First-principles data

MgZn12 (#139) by r2SCAN -> formation energy -0.01 eV per atom
Y4RhCl5 (#12) by r2SCAN+rVV10 -> energy above hull 54 meV/atom, cohesive energy 4.95 eV/atom, density 3.93 g/cm³
ordered Hf0.5Zr0.5O2 (#65), Fe_Hf by r2SCAN with HSE06 band edges -> zero phonon line (hole capture at charge -2) 3.35 eV, relaxation energy (hole capture at charge -2) 0.87 eV, mean phonon energy (hole capture at charge -2) 69 meV, lower bound on the Huang Rhys factor (hole capture at charge -2) 12.5, emission peak if radiative (hole capture at charge -2) 2.49 eV
MoSn3S4Se4 (#156) by rev-vdW-DF2 -> formation energy -0.38 eV per atom
MgZnNiF6 (#163) by r2SCAN+U -> field gradient Vzz (Mg) 0.38 ×10²¹ V/m², field gradient's asymmetry (Mg) 0.00, quadrupole coupling size (Mg) 1.84 MHz, highest NQR line (Mg) 0.553 MHz, field gradient Vzz (Zn) 1.49 ×10²¹ V/m², field gradient's asymmetry (Zn) 0.00
Sn6CSe2 (#12) by TM -> density of states within about 0.2 eV of the Fermi level 0.357 states/eV per atom
CuMgF5 (#15) by r2SCAN -> bulk over shear modulus 2.64, longitudinal sound speed 6.02 km/s, transverse sound speed 3.02 km/s, mean sound speed 3.39 km/s, Debye temperature 446 K, minimum lattice thermal conductivity 1.3 W/(m K)
Ga2SbS4 (#87), under biaxial strain of +2.4% in the (001) plane by PBEsol -> lowest optical phonon at the zone centre (negative if imaginary) -36.03 cm⁻¹
cubic TaN(100)/orthorhombic MgB7(010) stack by r2SCAN+rVV10 -> shortest distance across 1.97 Å, interface dipole -0.73 eV
AuCuZn2 (#59), under biaxial strain of -1.6% in the (001) plane by PBEsol -> lowest optical phonon at the zone centre (negative if imaginary) 63.69 cm⁻¹
HfTiNi3CuGa2 (#156), m/n superlattice, m = 2, n = 2 by r2SCAN-L -> density of states within about 0.4 eV of the Fermi level 0.537 states/eV per atom
Cu4In (#87) by r2SCAN -> volume 13.4 Å³ per atom
Cu3AgZn2Si2Se8 (#5) by PBEsol -> volume 21.5 Å³ per atom
Sr3NiTc2O9 (#164) by r2SCAN+U -> field gradient Vzz (Ni) -0.63 ×10²¹ V/m², field gradient's asymmetry (Ni) 0.01, quadrupole coupling size (Ni) 2.45 MHz, highest NQR line (Ni) 1.23 MHz, field gradient Vzz (Tc) 4.01 ×10²¹ V/m², field gradient's asymmetry (Tc) 0.15
OsRuN4 (#31), m/n superlattice, m = 2, n = 2 by HSEsol -> theoretical band gap 0.00 eV
Y8Pd2Au (#12) by r2SCAN -> Curie Weiss temperature 75 K